DFT results

N_Te–N_Te in cubic ZnTe was studied in HSE06 (remark: the host may rearrange around N_Te–N_Te(+2)), where its metastable transition level above valence band (+2/+1) equals 1.45 eV and its metastable transition level below conduction band (+2/+1) equals 0.79 eV.
ordered VW0.5Mo0.5 in Fm-3m, cubic (3 GPa) was studied in LDA, where its lowest optical phonon at the zone centre (negative if imaginary) equals 201.8 cm⁻¹.
Neutral V_K in KBa4Sb3O in I4/mcm, tetragonal (in the potassium-rich limit) was studied in r2SCAN+rVV10, where its unrelaxed formation energy equals 2.19 eV and its change of net moment equals 0.9 μB.
TaTiCo6 in Pmm2 was studied in r²SCAN (remark: doubtful), where its energy of formation equals -0.12 eV/atom.
Within OFR2, Au3GaTe4 in I-42m, tetragonal is found to have a density of states within about 0.4 eV of the Fermi level of 0.497 states/eV per atom.
ScNiRhAl in F-43m was studied in r²SCAN, where its mean Bader charge (Sc) equals 1.55 e, its mean Bader charge (Ni) equals -0.98 e, its mean Bader charge (Rh) equals -2.03 e and its mean Bader charge (Al) equals 1.46 e.
Nb2Cr3Al in R-3m, rhombohedral was studied in r²SCAN, where its resistivity times mean free path along worst axis equals 15.3 ×10⁻¹⁶ Ω m².
HfRhSn in P-62c, hexagonal was studied in r²SCAN, where its net moment equals 0.00 μB/atom.
Within r2SCAN+rVV10 with HSE06 band edges, Sc_Zr in ZrS2 in R-3m, rhombohedral (under the most favorable growth conditions for the defect) is found to have a formation energy with Fermi level in mid gap of 0.65 eV.
Within r²SCAN, SrCu2F6 in C2/m, monoclinic is found to have an energy above hull of 41 meV/atom, a cohesive energy of 4.26 eV/atom and a density of 4.24 g/cm³.
Within r2SCAN+rVV10, K2AgGeBr6 in P21/c, monoclinic is found to have an electrons per atom (filled shells, K 3p) of 6.0, a band centre from the Fermi level (filled shells, K 3p) of -13.23 eV, an electrons per atom (filled shells, Ag 4d) of 9.8, a band centre from the Fermi level (filled shells, Ag 4d) of -3.40 eV, an electrons per atom (filled shells, Ge 4s) of 1.7 and a band centre from the Fermi level (filled shells, Ge 4s) of -7.30 eV.
Within r²SCAN, CaAl9HfO15(BO3) in P63/m is found to have a calculated band gap of 5.49 eV.
Sc6Ru4FeCo in P4/mmm, tetragonal (1:1 superlattice) was studied in HSE06 (remark: doubtful: it includes the strain energy of another functional's geometry), where its energy of formation equals -0.55 eV/atom.
Within r2SCAN with HSE06 band edges, H_i in Be2Sn2As3P in C2, monoclinic (under the most favorable growth conditions for the defect) is found to have a formation energy with Fermi level in mid gap of 1.84 eV.
Within r2SCAN+rVV10, KAgZnBr4 in P21/m, monoclinic is found to have a mean electron mass of 0.33 m_e.
Within r²SCAN, CaAlSiH in P3m1, trigonal is found to have a rms displacement along one axis at 298 K (Ca) of 0.106 Å, a rms displacement along one axis at 298 K (Al) of 0.089 Å, a rms displacement along one axis at 298 K (Si) of 0.094 Å and a rms displacement along one axis at 298 K (H) of 0.156 Å.